Simulation summary

[r2SCAN meta-GGA] ZrVMn4 (space group R3m): L* = 80, colour parameter a* = 0.00, b* (CIELAB color) = 4, C* = 4
[r2SCAN meta-GGA] GaN with a Zr0.8Sc0.2O1.9 overlayer (remark: a learned potential made the glass): gate insulator density ρ_ins = 4.965 g/cc, relative permittivity of the insulating film at optical frequencies = 4.429
[r2SCAN meta-GGA] TaW2 (space group Cmcm): plasma frequency ωp = 6.50 eV, root-mean-square Fermi velocity = 8.21 ×10⁵ m/s, figure of merit ρ0λ = 10.0 ×10⁻¹⁶ Ω m², ωp,min = 5.48 eV, maximum Drude plasma frequency = 7.10 eV, product of bulk resistivity and mean free path (ρ0λ) along the optimal axis = 8.63 ×10⁻¹⁶ Ω m²
[r²SCAN+rVV10] RbAgThTe3 (space group Cmcm): distance between the nearest silver and tellurium atoms = 2.79 Å, distance between the nearest thorium and tellurium atoms = 3.14 Å, distance between the nearest rubidium and tellurium atoms = 3.63 Å
[r2SCAN meta-GGA] BaPtO3 (space group C2/m): occupation n_5p per Ba atom = 5.9, centre of gravity of the occupied Ba 5p states with respect to the top of the valence band = -11.55 eV, occupation n_5d per Pt atom = 7.7, centre of gravity of the occupied Pt 5d states with respect to the top of the valence band = -3.98 eV, occupation n_2p per O atom = 5.0, centre of gravity of the occupied O 2p states with respect to the top of the valence band = -3.41 eV
[r²SCAN+U+rVV10] TlCaVCl6 (space group P312): volume = 29.0 Å3/atom
[r2SCAN meta-GGA] Sr2Pd4In3Ge (space group P-4m2): electric field gradient (EFG) Vzz at strontium nuclei = 0.40 ×10²¹ V/m², EFG asymmetry parameter η at the Sr site = 0.24, absolute value of eQV_zz/h at the strontium nucleus = 2.92 MHz, maximum strontium nuclear quadrupole resonance (NQR) frequency = 0.484 MHz, electric field gradient (EFG) Vzz at germanium nuclei = -3.55 ×10²¹ V/m², EFG asymmetry parameter η at the Ge site = 0.00
[r²SCAN+rVV10] Ca2YTe3 (space group Immm): elastic stiffness C44 = 20.7 GPa, elastic stiffness C55 = 54.8 GPa, elastic stiffness C66 = 20.8 GPa
[HSE06 hybrid DFT] amorphous SiO2, Y on Si's site (remark: this method missed its lab check; a learned potential made the glass; HSE06 spreads holes too much in silica): site-to-site standard deviation of the vertical transition level (0 → -1) relative to the valence band maximum = 0.34 eV, site-to-site standard deviation of the vertical transition level (-1 → 0) relative to the valence band maximum = 0.28 eV
[r²SCAN with HSE06 band edges] Bi7Ta3O18 (space group P1), point defect Co_Ta, site 1a at 0.19 0.84 0.19 (remark: further charges may be stable): luminescence band width at 300 K for capture of an electron by the defect with charge -1 = 0.49 eV
[r2SCAN meta-GGA] CaLa2TiO6 (space group R-3): in-plane (ab) electron effective mass = 2.9 m_0, me* along c = 2.3 m_0
[DFT (PBEsol)] W2Ir4CuNi (space group P4/nmm): volume = 13.7 Å3/atom
[HSE06 hybrid DFT] ZrCuIn (space group P6_3mc): near-Fermi-level density of states (DOS, window half-width ≈ 0.2 eV) = 0.208 states/eV per atom, Hill shear modulus = 66.53 GPa, Hill-averaged Young's modulus = 165.2 GPa, elastic stiffness coefficient c11 = 196.9 GPa, elastic stiffness coefficient c12 = 78.03 GPa, elastic stiffness coefficient c13 = 64.04 GPa
[r2SCAN meta-GGA] Y2NiZn5 (space group Cmcm): Fermi-level DOS projected onto Y 4d orbitals (per eV per Y atom) = 0.82, Fermi-level DOS projected onto Ni 3d orbitals (per eV per Ni atom) = 0.46, Fermi-level DOS projected onto Zn 3d orbitals (per eV per Zn atom) = 0.009
[HSE06 hybrid DFT] Ta4Pt (space group Fmmm): calculated band gap = 0.00 eV
[r2SCAN meta-GGA] EuCo2As2 (space group I4/mmm): electric field gradient (EFG) Vzz at europium nuclei = -4.26 ×10²¹ V/m², EFG asymmetry parameter η at the Eu site = 0.00, absolute value of eQV_zz/h at the europium nucleus = 93.1 MHz, maximum europium nuclear quadrupole resonance (NQR) frequency = 27.9 MHz, electric field gradient (EFG) Vzz at cobalt nuclei = -2.59 ×10²¹ V/m², EFG asymmetry parameter η at the Co site = 0.00
[r²SCAN+rVV10] MgNiGe3As4 (space group P2_1): crystal density = 5.62 g/cc, signed distance to the hull of all other phases (positive above) = 275 meV atom⁻¹, cohesive energy (E_coh) = 3.45 eV/atom, density of states at the Fermi level = 0.33 per eV per atom
[r²SCAN + spin-orbit coupling] C14H10O2N4 (space group P-1): spin-orbit-induced spin splitting in the valence band = 0.00 meV, valence-band spin-splitting strength αv = 0.00 eV Å, conduction-band spin splitting = 0.00 meV, conduction-band spin-splitting coefficient α = 0.00 eV Å
[r²SCAN + spin-orbit coupling] ramsdellite-type TiO2: r2SCAN+SOC band gap = 2.95 eV; vs experimental value: TiO2 (phase not stated): band gap = 3.2 eV (pure)
[optB88-vdW] Ti5TaAl6 (space group Cmmm), neutral Ti vacancy (next to 8 Al and 4 Ti), 36-atom cell, from the pure elements (remark: doubtful: it includes the strain energy of another functional's geometry): E_form = 1.79 eV
[DFT (PBEsol)] ZrRuSi (space group Imm2): formation energy per atom = -0.71 eV/atom
[r2SCAN meta-GGA] NaKS (space group P4/nmm): formation energy per atom = -1.06 eV/atom
[r²SCAN + spin-orbit coupling] BiCuO2 (space group C2/m), holes (remark: The undoped crystal's own electrons and holes change the coefficient by 10 μV/K or more up to 10¹⁹ per cm³ at 900 K, and the second set's often at heavier doping and lower temperature too. Those values, of which some even have their sign reversed, hang on the gap, and on giving electrons and holes the same relaxation time. r2SCAN usually makes a gap too narrow. HSE06 gives these bands a gap of 1.86 eV): S (900 K, doping 1e+18 cm⁻³) = -249 μV/K, S (900 K, doping 1e+19 cm⁻³) = 578 μV/K, S (900 K, doping 1e+20 cm⁻³) = 447 μV/K, S (900 K, doping 1e+21 cm⁻³) = 252 μV/K
[r²SCAN+U] SrBiFeTiO6 (space group R3): formation energy per atom = -2.46 eV/atom